DFT results

[the study of a defect (r2SCAN, against HSE06's band edges)] Ba2Si5N8 (#31), Mg interstitial defect: defect formation energy at mid-gap under the most favorable growth conditions = 3.58 eV
[r2SCAN+U shifted to the HSE06 gap] KLi2MoF6 (#5): threshold energy for direct absorption of 1 per micrometer = 8.01 eV, calculated excess of the optical onset over the energy gap = 3.49 eV, threshold energy for direct absorption of 10 per micrometer = 8.39 eV, optical absorption coefficient for vertical transitions at a wavelength of 589 nm = 0.00 per μm, η_max of an ideal 0.5 μm thick solar cell (direct transitions only) = 0.0 %
[r2SCAN meta-GGA] BaCuScS3 (100) (#63), BaCuScS3-terminated, with BaCuScS3 beneath, from the bulk band edges: surface electron affinity = 2.96 eV
[r2SCAN+rVV10] NaSn4Se5 (#87): compression modulus = 51 GPa